First-principles data

W(110) [Im-3m] on top of YMg(110) [Pm-3m]
functional: r2SCAN+rVV10
ideal work of separation (W<sub>sep</sub>): 3.22 J/m^2
smallest cross-interface atomic separation: 2.81 Å
contact potential difference Φ(W) − Φ(YMg): 1.29 eV

InSb(110) [F-43m] on top of CaCrO<sub>4</sub>(100) [I4<sub>1</sub>/amd]
functional: r2SCAN+rVV10
ideal work of separation (W<sub>sep</sub>): 0.481 J/m^2
smallest cross-interface atomic separation: 2.29 Å
interfacial dipole: -0.481 eV

P6/mmm LaCu2(0001) on P63mc Ru7B3(0001)
functional: r2SCAN+rVV10
ideal work of separation (W<sub>sep</sub>): 3.88 J/m^2
smallest cross-interface atomic separation: 2.40 Å
contact potential difference Φ(LaCu<sub>2</sub>) − Φ(Ru<sub>7</sub>B<sub>3</sub>): -0.371 eV

LaZn(100) [Pm-3m] on top of SrBr<sub>2</sub>(001) [P4/n]
functional: r2SCAN+rVV10
remark: this method failed a lab check: work of separation
ideal work of separation (W<sub>sep</sub>): 0.71 J/m^2

K-terminated KMgF<sub>3</sub>(001) covered by Be(0001)
functional: r2SCAN+rVV10
remark: this method failed a lab check: a work of adhesion's change between two substrates
separation work: 0.24 J/m^2
metal–substrate work of adhesion W<sub>a</sub> (not exceeding 2σ_metal): 0.24 J/m^2
wetting angle θ: 152 deg

Ti<sub>3</sub>B<sub>4</sub>(001) [Immm] on top of ZnF<sub>2</sub>(110) [P4<sub>2</sub>/mnm]
functional: r2SCAN+rVV10
remark: this method failed a lab check: work of separation
ideal work of separation (W<sub>sep</sub>): 1.58 J/m^2

P63/mmc Ti(0001) on Fm-3m Al(111)
functional: r2SCAN+rVV10
ideal work of separation (W<sub>sep</sub>): 3.63 J/m^2
smallest cross-interface atomic separation: 2.59 Å
contact potential difference Φ(Ti) − Φ(Al): 0.56 eV

PtGe<sub>2</sub>(101) [Pnnm] on top of Cu(110) [Fm-3m], fit 3
functional: r2SCAN+rVV10
ideal work of separation (W<sub>sep</sub>): 2.58 J/m^2
smallest cross-interface atomic separation: 2.30 Å